Task: estimate the a hydrogen-like model (on r2SCAN+rVV10's band mass) result for interstitial P in In7AlSb8 in F-43m (remark: a hydrogen-like estimate).
Answer: acceptor CTL w.r.t. VBM 0.03 eV and depth of the defect's deepest level from the nearer band edge 0.03 eV

Q: What does r2SCAN+D3(BJ) give for PF$_3$ (trifluorophosphine) in P6$_3$ (P = 1 GPa)?
A: The volume is 15 Å^3/atom.

Task: estimate the HSE06+D3(BJ) result for 1T-ZrTe2 in P-3m1 (+1.5% uniaxial strain along [1-100]).
Answer: volume 28 Å^3/atom

Task: estimate the r2SCAN+rVV10 result for SnPO$_3$F (stannous monofluorophosphate) in P2$_1$/c.
Answer: isochoric specific heat capacity (298 K) 0.481 J/g·K

Q: What does r2SCAN meta-GGA give for TiIr$_2$Pt in P4/mmm?
A: The elastic stiffness constant C$_{11}$ is 502 GPa, the elastic stiffness constant C$_{12}$ is 189 GPa, the elastic stiffness constant C$_{13}$ is 218 GPa, the elastic stiffness constant C$_{33}$ is 478 GPa, the elastic stiffness constant C$_{44}$ is 237 GPa and the elastic stiffness constant C$_{66}$ is 226 GPa.

Task: estimate the r2SCAN meta-GGA result for H as an interstitial at the interface of PtSi(110) on Si0.5Ge0.5(111) (1.25×10¹⁴ per cm²) (remark: another sort of site lies lower; the Fermi level reaches a band edge; an idealized interface; this method failed its lab check).
Answer: n-type Schottky barrier Φ$_{Bn}$ 0.67 eV and hole barrier height -0.08 eV

Q: What does r2SCAN meta-GGA give for BeGaF5 in C2/c?
A: The ΔE$_{hull}$ is 10 meV per atom, the cohesion energy is 4.73 eV/atom and the crystallographic density D$_x$ is 3.43 g/cc.

Q: What does r2SCAN+rVV10 give for BiCrS$_3$ in P2$_1$/m?
A: The in-plane m$_h$* is 1.2 m₀, the density of states effective mass of holes is 2.1 m₀, the effective density of states for holes at T = 300 K is 7.7e+19 cm⁻³, the E(VB) − E(VB−1) in the spin channel of the valence-band maximum is 0.66 eV and the absolute energy difference between the majority- and minority-spin VBMs is 0.00 eV.

Q: What does r2SCAN meta-GGA give for Nb$_5$WC$_3$N$_3$ in P3m1 (-0.75% isotropic strain within the (10$\bar{1}$0) plane)?
A: The length of lattice vector c is 17.08 angstrom, the crystallographic density D$_x$ is 9.212 g/cc, the average distance from each atom to its closest neighbor is 2.200 angstrom, the shortest W nearest-neighbour distance is 2.165 angstrom, the distance from W to its farthest first-shell neighbor is 2.214 angstrom and the out-of-plane strain normal to (10$\bar{1}$0) is 0.488 %.

Task: estimate the r2SCAN meta-GGA result for CsPmSiO$_4$ in P2$_1$/m (remark: 4f levels left out).
Answer: ΔE$_{hull}$ 16 meV per atom and crystallographic density D$_x$ 4.90 g/cc

Task: estimate the r2SCAN+rVV10 result for sillenite Bi$_{12}$GeO$_{20}$(100) with a cubic BaS(100) overlayer.
Answer: work of interfacial separation 0.730 J/m², shortest distance across the interface 2.48 angstrom and interfacial dipole -0.898 eV

Q: What does r2SCAN meta-GGA give for SrGeOS2 in P212121 (at 300 K)?
A: The median MFP of heat-carrying phonons is 14 nm, the median group velocity of heat-carrying phonons is 2.1 km/s and the median τ of heat-carrying phonons is 7.5 ps.